{"formula": "VNi3Pd2", "sg": "Cmmm", "xc": "r2SCAN", "N(EF) [per eV per atom]": 0.87}
{"formula": "Mg2IrGa3", "sg": "P63/mmc", "xc": "r2SCAN", "N(EF) [per eV per atom]": 0.34}
{"formula": "LaPdPt", "sg": "Imma", "xc": "r2SCAN", "N(EF) [per eV per atom]": 0.41}
{"formula": "rhombohedral Na4PaHf3S8", "sg": "R-3m, rhombohedral", "xc": "r2SCAN", "N(EF) [per eV per atom]": 0.30}
{"formula": "Y2Pt9Bi", "sg": "P4/mmm", "xc": "r2SCAN", "N(EF) [per eV per atom]": 0.45}
{"formula": "monoclinic PdPt4B", "sg": "C2/c, monoclinic", "xc": "r2SCAN", "N(EF) [per eV per atom]": 0.67}
{"formula": "monoclinic Yb3Re2O10", "sg": "C2/m, monoclinic", "xc": "r2SCAN", "N(EF) [per eV per atom]": 0.94}
{"formula": "orthorhombic Ti2NbPt3", "sg": "Imma, orthorhombic", "xc": "r2SCAN", "N(EF) [per eV per atom]": 0.67}
{"formula": "Zr2Ru3Ga2", "sg": "C2/m", "xc": "r2SCAN", "N(EF) [per eV per atom]": 0.55}
{"formula": "Li8PbSn2", "sg": "R-3m", "xc": "r2SCAN", "N(EF) [per eV per atom]": 0.18}
{"formula": "tetragonal Nb3Rh2Ir", "sg": "P4/mmm, tetragonal", "xc": "r2SCAN", "N(EF) [per eV per atom]": 0.79}
{"formula": "rhombohedral V12Cr", "sg": "R-3m, rhombohedral", "xc": "r2SCAN", "N(EF) [per eV per atom]": 0.69}
{"formula": "cubic ScZr3N", "sg": "Pm-3m, cubic", "xc": "r2SCAN", "N(EF) [per eV per atom]": 0.89}
{"formula": "Ag6IrF12", "sg": "R-3", "xc": "r2SCAN", "N(EF) [per eV per atom]": 0.39}
{"formula": "monoclinic Rh4Ir3Zn", "sg": "C2/m, monoclinic", "xc": "r2SCAN", "N(EF) [per eV per atom]": 0.73}
{"formula": "Co4NiIr4", "sg": "I4/mmm", "xc": "r2SCAN", "N(EF) [per eV per atom]": 0.99}
{"formula": "trigonal Cr2Zn9Ga3", "sg": "P-3m1, trigonal", "xc": "r2SCAN", "N(EF) [per eV per atom]": 0.44}
{"formula": "Zr2As5", "sg": "Cmcm", "xc": "r2SCAN+rVV10", "N(EF) [per eV per atom]": 0.36}
{"formula": "tetragonal TbCo2Ge2", "sg": "I4/mmm, tetragonal", "xc": "r2SCAN", "N(EF) [per eV per atom]": 0.49}
{"formula": "tetragonal Hf2Pd9Cu", "sg": "P4/mmm, tetragonal", "xc": "r2SCAN", "N(EF) [per eV per atom]": 0.50}
{"formula": "monoclinic Ce3ScHf2P6", "sg": "C2/m, monoclinic", "xc": "r2SCAN", "N(EF) [per eV per atom]": 0.70}
{"formula": "hexagonal CaRh2Zn3", "sg": "P6/mmm, hexagonal", "xc": "r2SCAN", "N(EF) [per eV per atom]": 0.34}
{"formula": "rhombohedral La2Am", "sg": "R-3m, rhombohedral", "xc": "r2SCAN", "N(EF) [per eV per atom]": 0.95}
{"formula": "tetragonal Th2BeC2", "sg": "I4/mmm, tetragonal", "xc": "r2SCAN", "N(EF) [per eV per atom]": 0.51}
{"formula": "tetragonal NbPd9Sn2", "sg": "P4/mmm, tetragonal", "xc": "r2SCAN", "N(EF) [per eV per atom]": 0.32}
{"formula": "rhombohedral CuTi4S8", "sg": "R-3m, rhombohedral", "xc": "r2SCAN", "N(EF) [per eV per atom]": 0.47}
{"formula": "triclinic CoIrSe6", "sg": "P-1, triclinic", "xc": "r2SCAN", "N(EF) [per eV per atom]": 0.069}
{"formula": "cubic NbFe4Ga", "sg": "F-43m, cubic", "xc": "r2SCAN", "N(EF) [per eV per atom]": 0.44}
{"formula": "tetragonal MnCo4Al5", "sg": "P4/mmm, tetragonal", "xc": "r2SCAN", "N(EF) [per eV per atom]": 0.30}
{"formula": "triclinic Ti3Nb4V2", "sg": "P-1, triclinic", "xc": "r2SCAN", "N(EF) [per eV per atom]": 1.31}
{"formula": "trigonal Zr2Rh3Cu", "sg": "P-3m1, trigonal", "xc": "r2SCAN", "N(EF) [per eV per atom]": 0.32}
{"formula": "Cu2AsS3", "sg": "Cmc21", "xc": "r2SCAN", "N(EF) [per eV per atom]": 0.56}